DFT results

compound & space group & case & method & result \\
\hline
Sr3TiO5 & I4/mcm, no. 140 & - & DFT-r2SCAN & G-modulus 48 GPa; Young's modulus (Y) 121 GPa \\
CaRh3Sn2 & P6/mmm, no. 191 & - & DFT-r2SCAN & interband part of Im ε(ω) at a photon energy of 3 eV 7.0; interband part of Im ε(ω) at a photon energy of 5 eV 6.2 \\
K3Cu2F7 & I4/mmm & (103) surface, ending in F over half a plane of K and CuF & DFT-r2SCAN & μ_loc (topmost Cu atoms) 0.70 μ_B \\
BaRu2P2 & I4/mmm & (103) surface, ending in Ru over BaP2 & DFT-r2SCAN & tensile surface stress τ averaged over in-plane directions 1.0 N/m \\
Ti2(CN2)3 & P6322 & - & DFT-r2SCAN & net spin moment 0.2 μB per atom \\
Co(C2H8N2)(C2O4) & P-1 & - & r²SCAN+rVV10 and HSE06 & high-frequency dielectric constant 2.65; ε_ion 1.17; refractive index 1.63; birefringence magnitude 0.179; normal-incidence reflectivity from ε_∞ 0.057; electronic polarizability volume 13.5 Å³ per formula unit \\
CeCuAl3 & I4mm, no. 107 & - & DFT-r2SCAN & free-carrier plasma frequency 3.04 eV; √⟨v_F²⟩ 4.41 ×10⁵ m/s; λ × ρ_0 24.4 ×10⁻¹⁶ Ω m²; smallest principal plasma frequency 2.76 eV; plasma frequency along the direction where it is highest 3.16 eV; best-axis ρλ 22.3 ×10⁻¹⁶ Ω m² \\
Ta2RuPdSn2 & I-42d, no. 122 & - & r²SCAN shifted to the HSE06 gap & theoretical absorption onset energy minus bandgap 0.66 eV; threshold energy for direct absorption of 10 per micrometer 2.09 eV; direct absorption coefficient at 589 nm 12 per μm; ideal PCE at 0.5 μm absorber thickness (direct transitions only) 15.4 % \\
MnSn4Te5 & I4 & - & r²SCAN+rVV10 & electron effective mass in the ab plane 0.20 m_e; electron effective mass m_e* along the c direction 1.0 m_e \\
Ca2MnNbO6 & P21/c & - & r²SCAN+U shifted to the HSE06 gap & refractive index n for 589 nm light polarised at 52° to the c axis 2.26; refractive index at 589 nm in a direction 39° from the a axis 2.38; refractive index at 589 nm in a direction 35° from the b axis 2.42 \\
Ca2LaAlN & P4/mmm, no. 123 & - & PET-MAD-S 1.6 (machine-learned potential) & frequency of the lowest Γ-point optical mode (negative values denote imaginary frequencies) 60.78 cm^-1 \\
MnRhIrGa & F-43m, no. 216 & - & r²SCAN with spin–orbit coupling & m_orb(Rh) for M ∥ [1 −1 1] -0.015 μ_B; m_orb(Ir) for M ∥ [1 −1 1] -0.033 μ_B; m_orb(Rh) for M ∥ [110] 0.001 μ_B; m_orb(Ir) for M ∥ [110] -0.005 μ_B \\